DFT results

r²SCAN predicts that SrMg2Au2Ge2 (space group R-3m) has an electric field gradient (EFG) Vzz at strontium nuclei of 0.56 ×10²¹ V/m², a Sr quadrupolar asymmetry parameter ηQ of 0.00, an unsigned quadrupole coupling constant (QCC) of Sr of 4.15 MHz, a maximum strontium nuclear quadrupole resonance (NQR) frequency of 0.691 MHz, an electric field gradient (EFG) Vzz at magnesium nuclei of 0.57 ×10²¹ V/m² and a Mg quadrupolar asymmetry parameter ηQ of 0.00.
r2SCAN+U predicts that rhombohedral InCr(BO3)2 (space group R-3) has an electric field gradient (EFG) Vzz at oxygen nuclei of -8.17 ×10²¹ V/m², an O quadrupolar asymmetry parameter ηQ of 0.27, an unsigned quadrupole coupling constant (QCC) of O of 5.06 MHz and a maximum oxygen nuclear quadrupole resonance (NQR) frequency of 1.50 MHz.
r²SCAN gives monoclinic KAg4F7 (space group Cm) an electric field gradient (EFG) Vzz at potassium nuclei of 1.48 ×10²¹ V/m², a K quadrupolar asymmetry parameter ηQ of 0.82, an unsigned quadrupole coupling constant (QCC) of K of 2.15 MHz and a maximum potassium nuclear quadrupole resonance (NQR) frequency of 1.19 MHz.
r²SCAN gives trigonal Li3HF2 (space group P3m1) an electric field gradient (EFG) Vzz at hydrogen nuclei of 0.01 ×10²¹ V/m², a H quadrupolar asymmetry parameter ηQ of 0.00, an unsigned quadrupole coupling constant (QCC) of H of 0.0007 MHz and a maximum hydrogen nuclear quadrupole resonance (NQR) frequency of 0.0005 MHz.